Task: estimate the r2SCAN+U+rVV10 result for PbCrSn2Cl8 (P-1).
Answer: energy above hull 70 meV/atom, density 3.86 g/cm³ and formation energy with spin-orbit coupling -1.154 eV/atom

Task: estimate the r2SCAN+U result for LaMnCrO₆ (#163).
Answer: energy above hull 67 meV/atom and density 5.17 g/cm³

Q: What does r2SCAN+rVV10 give for Cs₃CaMg₂Br₉ (#164)?
A: The energy above hull is 16 meV/atom, the cohesive energy is 3.44 eV/atom and the density is 4.14 g/cm³.

Q: What does r2SCAN+rVV10 give for C₃₆H₂₄N₆O₈S₄Zn₂ (#2)?
A: The energy above hull is 241 meV/atom, the cohesive energy is 5.21 eV/atom and the density is 1.72 g/cm³.

Task: estimate the r2SCAN+rVV10 result for MoTe₄Br (#2).
Answer: energy above hull 0.0 meV/atom, cohesive energy 3.20 eV/atom, density 6.22 g/cm³ and formation energy with spin-orbit coupling -0.278 eV/atom

Task: estimate the r2SCAN+rVV10 result for Cs₆Cl₅F (#12).
Answer: energy above hull 54 meV/atom, cohesive energy 3.39 eV/atom and density 3.57 g/cm³

Task: estimate the r2SCAN meta-GGA result for Na₃O(NO₂) (#108).
Answer: energy above hull 30 meV/atom, cohesive energy 3.47 eV/atom and density 2.40 g/cm³
In experiments on Na3O(NO2) (anti-perovskite type, Pm-3m), the density is 2.2 g/cm³ (measured density).

Task: estimate the r2SCAN+rVV10 result for ordered K₀.₅Li₁.₅USe₃ (#12).
Answer: energy above hull 74 meV/atom, cohesive energy 4.29 eV/atom, density 5.49 g/cm³ and formation energy with spin-orbit coupling -1.457 eV/atom

Q: What does r2SCAN meta-GGA give for ordered LiGa₀.₂₅Al₀.₇₅O₂ (#166)?
A: The energy above hull is 18 meV/atom, the cohesive energy is 5.43 eV/atom and the density is 3.88 g/cm³.

Q: What does r2SCAN meta-GGA give for K2LiAsO4 (C2/m)?
A: The energy above hull is 0.0 meV/atom, the cohesive energy is 4.15 eV/atom and the density is 3.11 g/cm³.

Task: estimate the r2SCAN+rVV10 result for C₁₅H₁₄ClCuN₃O₆ (#2).
Answer: energy above hull 374 meV/atom, cohesive energy 4.85 eV/atom and density 1.83 g/cm³

Q: What does r2SCAN+rVV10 give for hexagonal GST124 (#166)?
A: The energy above hull is 8 meV/atom, the cohesive energy is 2.91 eV/atom, the density is 6.33 g/cm³ and the formation energy with spin-orbit coupling is -0.096 eV/atom.
Measurements on it find a density of 6.467 g/cm³ (stable, layered, calculated from lattice parameters) and a formation enthalpy of -79.14 kJ/mol (layered tetradymite-like, 298 K, silver-saturated, extrapolated from 455-505 K, EMF of galvanic cells).

Task: estimate the r2SCAN+rVV10 result for TaHPo₂ (#160).
Answer: energy above hull 0.0 meV/atom, cohesive energy 4.12 eV/atom, density 11.29 g/cm³ and formation energy with spin-orbit coupling -0.141 eV/atom

Q: What does r2SCAN+rVV10 give for C₆H₁₁N₂O₄P (#20)?
A: The energy above hull is 243 meV/atom, the cohesive energy is 4.54 eV/atom and the density is 1.60 g/cm³.

Task: estimate the r2SCAN+U result for Sr₃CaMn₃TiO₁₂ (#28).
Answer: energy above hull 35 meV/atom and density 5.31 g/cm³

Task: estimate the r2SCAN+rVV10 result for GdScH₂Br₄ (#187).
Answer: energy above hull 23 meV/atom, cohesive energy 4.00 eV/atom and density 5.19 g/cm³